1. ordered Ge0.5Sn0.5S1.5Se0.5 [Pm]: rVV10 cell volume V 136.7 Å³, number of atoms in the cell 6
2. ordered Cu2Ge0.5Si0.5Sb2 [Amm2]: PET-OMAD-S (machine-learned potential) (remark: doubtful: it relaxed to a cell whose proportions differ from the given one's by over 8%) unit-cell volume (20 atoms) 393.8 Å³, volume per atom 19.69 Å³
3. OsSe2 [C2/m]: r2SCAN+rVV10 cell volume V (12 atoms) 251.9 Å³
4. Ni3Sn [I4/mmm]: r2SCAN meta-GGA volume of the conventional unit cell (8 atoms) 100.5 Å³
5. GeO [Cmc21]: DFT-LDA volume of the conventional unit cell (Z = 8) 219.8 Å³
6. IrPt5Cu4 [P4/mmm]: GGA-PBEsol volume of the conventional unit cell (Z = 1) 135.2 Å³
7. HgPb2SnTe4 [P2/m]: GGA-PBEsol volume of the unit cell (8 atoms) 249.0 Å³, volume per atom 31.13 Å³
8. MgCdBe2S4 [I-4]: r2SCAN meta-GGA cell volume V 297.3 Å³, number of formula units Z 2
9. LuHf2TaO8 [Fmm2]: r2SCAN meta-GGA volume of the conventional unit cell (48 atoms) 551.0 Å³
10. Ti2WB2 [P4/mbm]: GGA-PBEsol unit cell volume (10 atoms) 112.7 Å³
11. BeCd2HgSe4 [Pmm2]: PET-OMat-S (machine-learned potential) cell volume V (Z = 1) 211.3 Å³
12. Y2RePt3Si4 [P-4m2]: HSE06 hybrid DFT unit cell volume (Z = 1) 169.8 Å³